DFT results

r2SCAN+U gives LiIn2TiCl6 (P-1, No. 2) an effective mass of holes in a direction inclined at 9° to [110] of 2.4 m0, a valence-band hole effective mass at an angle of 9° to the reciprocal axis c* of 4.5 m0 and an effective mass of holes in a direction inclined at 2° to [1−10] of 39 m0.

r2SCAN meta-GGA gives PuIn (P4/mmm, No. 123) a V/N of 26.1 Å^3/atom.

r2SCAN meta-GGA predicts that La2Mg4RhAg (Amm2, No. 38) has an electrical resistivity at 300 K of 48.0 uOhm cm.

r2SCAN meta-GGA gives LaNiSi3 (I4mm, No. 107) a Ni quadrupolar coupling magnitude of 2.62 MHz and a frequency of the uppermost Ni NQR line of 1.31 MHz.

r2SCAN meta-GGA gives Cs2Al2Sb2O7 (P-3m1) a frequency of the strongest IR mode of 710 cm^-1, an intensity of the strongest infrared line of 4234 km/mol, a total integrated IR intensity of 7169 km/mol and a highest polar longitudinal optical phonon frequency of 1036 cm^-1.

r2SCAN meta-GGA predicts that Sc2Fe3Rh (P63/mmc) has a magnetic moment of 1.07 Bohr magnetons per atom.

r2SCAN shifted to the HSE06 gap+SOC predicts that Ca3BiP (Pmmn, No. 59) has a theoretical E_onset − Eg of 0.47 eV, an absorption threshold for vertical transitions at α = 10 μm⁻¹ of 1.73 eV, a coefficient of direct absorption for 589 nm light of 18 per μm and a theoretical maximum power conversion efficiency of a 0.5 μm thick solar cell from direct absorption of 19.4 %.

PET-OMAD-S (machine-learned potential) gives Hf2N2S (P-3m1, No. 164) a Hill shear modulus of 85.96 GPa, a modulus of elasticity (Hill average) of 221.2 GPa, an elastic stiffness coefficient c11 of 305.6 GPa, an elastic stiffness coefficient c12 of 152.2 GPa, an elastic stiffness coefficient c13 of 96.64 GPa and an elastic stiffness coefficient c33 of 267.4 GPa.